r2SCAN+rVV10 predicts that orthorhombic BaAgScSe<sub>3</sub> [Cmcm] has a field gradient Vzz (Sc) of 1.38 ×10²¹ V/m², a field gradient's asymmetry (Sc) of 0.11, a quadrupole coupling size (Sc) of 7.35 MHz and a highest NQR line (Sc) of 1.57 MHz.

r²SCAN predicts that La6Co3Te [P21/m] has a field gradient Vzz (Te) of -7.20 ×10²¹ V/m² and a field gradient's asymmetry (Te) of 0.95.

r²SCAN predicts that monoclinic La<sub>2</sub>FeAl [Cm] has a field gradient Vzz (Fe) of -5.71 ×10²¹ V/m², a field gradient's asymmetry (Fe) of 0.44, a field gradient Vzz (Al) of -3.50 ×10²¹ V/m², a field gradient's asymmetry (Al) of 0.37, a quadrupole coupling size (Al) of 12.4 MHz and a highest NQR line (Al) of 3.63 MHz.

r²SCAN predicts that tetragonal Fe<sub>2</sub>Rh<sub>3</sub> [I4/mmm] has a field gradient Vzz (Fe) of 0.82 ×10²¹ V/m² and a field gradient's asymmetry (Fe) of 0.00.

r²SCAN gives Sc2SeS2 [Immm] a field gradient Vzz (S) of 1.05 ×10²¹ V/m², a field gradient's asymmetry (S) of 0.00, a quadrupole coupling size (S) of 1.76 MHz and a highest NQR line (S) of 0.880 MHz.

r²SCAN predicts that tetragonal MgGa<sub>6</sub> [P4/nbm] has a field gradient Vzz (Mg) of -1.09 ×10²¹ V/m², a field gradient's asymmetry (Mg) of 0.00, a quadrupole coupling size (Mg) of 5.24 MHz and a highest NQR line (Mg) of 1.57 MHz.

r²SCAN gives La3Ag2Al9 [Immm] a field gradient Vzz (Ag) of 0.33 ×10²¹ V/m² and a field gradient's asymmetry (Ag) of 0.48.

r²SCAN predicts that CsLiAm2O4 [Cmcm] has a field gradient Vzz (Cs) of 9.67 ×10²¹ V/m², a field gradient's asymmetry (Cs) of 0.62, a quadrupole coupling size (Cs) of 0.802 MHz, a highest NQR line (Cs) of 0.165 MHz, a field gradient Vzz (Li) of 0.22 ×10²¹ V/m² and a field gradient's asymmetry (Li) of 0.42.

r²SCAN predicts that tetragonal Ir<sub>4</sub>Zn<sub>2</sub>GaGe [P4/mmm] has a field gradient Vzz (Ga) of -0.21 ×10²¹ V/m², a field gradient's asymmetry (Ga) of 0.00, a quadrupole coupling size (Ga) of 0.864 MHz, a highest NQR line (Ga) of 0.432 MHz, a field gradient Vzz (Ge) of 0.26 ×10²¹ V/m² and a field gradient's asymmetry (Ge) of 0.00.

r²SCAN gives orthorhombic barium monosilicide [Cmcm] a field gradient Vzz (Si) of -2.63 ×10²¹ V/m² and a field gradient's asymmetry (Si) of 0.97.

r2SCAN+rVV10 gives Sr3Bi2F [Pnma] a field gradient Vzz (F) of -0.23 ×10²¹ V/m² and a field gradient's asymmetry (F) of 0.73.

r²SCAN predicts that tetragonal RhPd<sub>6</sub>Au [P4/mmm] has a field gradient Vzz (Rh) of -1.49 ×10²¹ V/m² and a field gradient's asymmetry (Rh) of 0.00.